Computed values

* Ba$_2$ScAlTe$_5$ (Cmc2$_1$, orthorhombic), at 300 K: r²SCAN+rVV10 median mean free path (MFP) of heat-conducting phonons 19 nm, median velocity of the phonons responsible for heat conduction 1.5 km s⁻¹, median relaxation time of heat-carrying phonons 11 ps
* NbSe2Cl2 (P-1), at 600 K: r²SCAN+rVV10 median mean free path (MFP) of heat-conducting phonons 26 nm, median velocity of the phonons responsible for heat conduction 2.5 km s⁻¹, median relaxation time of heat-carrying phonons 8.8 ps
* Ruddlesden-Popper strontium orthotitanate, at 300 K: r2SCAN median mean free path (MFP) of heat-conducting phonons 11 nm, median velocity of the phonons responsible for heat conduction 3.7 km s⁻¹, median relaxation time of heat-carrying phonons 3.3 ps
* NbO2 (C2/m), at 300 K: r2SCAN median mean free path (MFP) of heat-conducting phonons 53 nm, median velocity of the phonons responsible for heat conduction 3.0 km s⁻¹, median relaxation time of heat-carrying phonons 13 ps
* Ga$_2$CrMoO$_6$ (C2/c, monoclinic), at 300 K: r²SCAN+U median mean free path (MFP) of heat-conducting phonons 170 nm, median velocity of the phonons responsible for heat conduction 3.4 km s⁻¹, median relaxation time of heat-carrying phonons 44 ps
* Cs$_2$PdAs$_2$ (Cmcm, orthorhombic), at 300 K: r²SCAN+rVV10 median mean free path (MFP) of heat-conducting phonons 8.2 nm, median velocity of the phonons responsible for heat conduction 1.2 km s⁻¹, median relaxation time of heat-carrying phonons 6.3 ps
* SmMoO$_4$F (P2$_1$/c, monoclinic), at 300 K: r2SCAN median mean free path (MFP) of heat-conducting phonons 25 nm, median velocity of the phonons responsible for heat conduction 2.3 km s⁻¹, median relaxation time of heat-carrying phonons 7.9 ps
* BiNi$_2$FeO$_6$ (R3, rhombohedral), at 600 K: r²SCAN+U median mean free path (MFP) of heat-conducting phonons 41 nm, median velocity of the phonons responsible for heat conduction 3.1 km s⁻¹, median relaxation time of heat-carrying phonons 11 ps
* ordered SnSe$_{0.5}$S$_{0.5}$ (P2$_1$/m, monoclinic), at 300 K: r²SCAN+rVV10 median mean free path (MFP) of heat-conducting phonons 11 nm, median velocity of the phonons responsible for heat conduction 1.5 km s⁻¹, median relaxation time of heat-carrying phonons 8.0 ps
* Na$_4$UO$_5$ (I4/m, tetragonal), at 300 K: r2SCAN median mean free path (MFP) of heat-conducting phonons 30 nm, median velocity of the phonons responsible for heat conduction 2.8 km s⁻¹, median relaxation time of heat-carrying phonons 11 ps
* K$_2$SrP$_4$O$_{12}$ (I-4, tetragonal), at 600 K: r2SCAN median mean free path (MFP) of heat-conducting phonons 4.1 nm, median velocity of the phonons responsible for heat conduction 2.6 km s⁻¹, median relaxation time of heat-carrying phonons 1.4 ps
* Na$_2$MnCr$_2$Se$_6$ (C2/m, monoclinic), at 300 K: r2SCAN median mean free path (MFP) of heat-conducting phonons 16 nm, median velocity of the phonons responsible for heat conduction 2.3 km s⁻¹, median relaxation time of heat-carrying phonons 6.8 ps
* EuPS$_3$ (P2$_1$/c, monoclinic), at 300 K: r2SCAN median mean free path (MFP) of heat-conducting phonons 55 nm, median velocity of the phonons responsible for heat conduction 2.1 km s⁻¹, median relaxation time of heat-carrying phonons 23 ps
* zirconium nitride bromide (ZrNBr) (R-3m, rhombohedral), at 300 K: r²SCAN+rVV10 median mean free path (MFP) of heat-conducting phonons 53 nm, median velocity of the phonons responsible for heat conduction 2.8 km s⁻¹, median relaxation time of heat-carrying phonons 16 ps
* SrCo$_4$O$_8$ (C2/m, monoclinic), at 300 K: r²SCAN+U median mean free path (MFP) of heat-conducting phonons 27 nm, median velocity of the phonons responsible for heat conduction 4.2 km s⁻¹, median relaxation time of heat-carrying phonons 6.4 ps
* KCoUSe$_3$ (Cmcm, orthorhombic), at 300 K: r²SCAN+rVV10 median mean free path (MFP) of heat-conducting phonons 19 nm, median velocity of the phonons responsible for heat conduction 1.6 km s⁻¹, median relaxation time of heat-carrying phonons 11 ps
* La$_2$CuZnAs$_2$O$_2$ (P-4m2, tetragonal), at 600 K: r2SCAN median mean free path (MFP) of heat-conducting phonons 5.8 nm, median velocity of the phonons responsible for heat conduction 2.5 km s⁻¹, median relaxation time of heat-carrying phonons 3.3 ps
* CoSnTeO6 (P-31c), at 300 K: r²SCAN+U median mean free path (MFP) of heat-conducting phonons 44 nm, median velocity of the phonons responsible for heat conduction 3.1 km s⁻¹, median relaxation time of heat-carrying phonons 12 ps
* Ce$_3$Pt$_3$Bi$_4$ (I-43d, cubic), at 300 K: r²SCAN+rVV10 median mean free path (MFP) of heat-conducting phonons 44 nm, median velocity of the phonons responsible for heat conduction 1.6 km s⁻¹, median relaxation time of heat-carrying phonons 19 ps
* Ba2IrNbO6 (Fm-3m), temperature: 300 K: r2SCAN median mean free path (MFP) of heat-conducting phonons 52 nm, median velocity of the phonons responsible for heat conduction 3.0 km s⁻¹, median relaxation time of heat-carrying phonons 13 ps
* h-lithium manganese borate, at 600 K: r²SCAN+U median mean free path (MFP) of heat-conducting phonons 12 nm, median velocity of the phonons responsible for heat conduction 3.9 km s⁻¹, median relaxation time of heat-carrying phonons 3.1 ps
* MnRhTeO6 (P-31c), at 300 K: r²SCAN+U median mean free path (MFP) of heat-conducting phonons 39 nm, median velocity of the phonons responsible for heat conduction 3.2 km s⁻¹, median relaxation time of heat-carrying phonons 11 ps
* arsenic(V) sulfide (As$_2$S$_5$) (C2/c, monoclinic), at 300 K: r²SCAN+rVV10 median mean free path (MFP) of heat-conducting phonons 3.6 nm, median velocity of the phonons responsible for heat conduction 1.7 km s⁻¹, median relaxation time of heat-carrying phonons 2.1 ps
* calcium chromite (CaCr$_2$O$_4$) (Pnma, orthorhombic), at 600 K: r²SCAN+U median mean free path (MFP) of heat-conducting phonons 19 nm, median velocity of the phonons responsible for heat conduction 4.5 km s⁻¹, median relaxation time of heat-carrying phonons 3.5 ps